First-principles data

With r²SCAN with HSE06 band edges, we obtain for a native O interstitial in wolframite-type TaScO4 (space group P2/c) (at the allowed chemical potentials that minimize its formation energy) a ΔH_f (E_F = E_VBM + E_g/2) of 2.26 eV.
Calculations on Y2CuIn3 (space group P3m1) with DFT (r2SCAN) (remark: metallic, and in good metals electrons carry most of the heat) yield a bulk/shear modulus ratio of 1.51, a longitudinal wave velocity of 4.37 km s⁻¹, a speed of sound (transverse waves) of 2.59 km s⁻¹, an average sound speed v_avg of 2.87 km s⁻¹, a θ_D of 297 K and a minimum phonon thermal conductivity of 0.64 W/m·K.
With DFT (r2SCAN), we obtain for Cu2EuSrS2F2 (space group P4mm) a mean Bader effective charge Q_B of Sr of 1.62 e, a mean Bader effective charge Q_B of Eu of 1.59 e, a mean Bader effective charge Q_B of Cu of 0.42 e, a mean Bader effective charge Q_B of S of -1.17 e and a mean Bader effective charge Q_B of F of -0.85 e.
With r²SCAN with HSE06 band edges, we obtain for W3Pt/SiO2 (remark: a learned potential made the glass; doubtful) a hole barrier height of 4.931 eV.